Simulation summary

Crystal; Space group; Theory; Remark; Result
calcium scandium gallium oxide (Ca4ScGa5O13); I-4; GGA-PBEsol; doubtful: the cells may differ in a second way, such as a distortion that only some of them made, so their differences needn't come from the stated change; "volume of the conventional unit cell 701.9 Å³; number of atoms in the cell 46"
Mg2TeO5; Cmcm; r²SCAN+rVV10; -; "volume of the conventional unit cell 386.6 Å³; number of formula units Z 4"
Hg3ZrSe2Br6; P2_1/c; GGA-PBEsol; -; "volume of the conventional unit cell 714.7 Å³; number of formula units Z 2"
hafnium zirconium oxide (HfZrO4); P-4m2; r²SCAN; -; "volume of the conventional unit cell 66.71 Å³; number of atoms in the cell 6"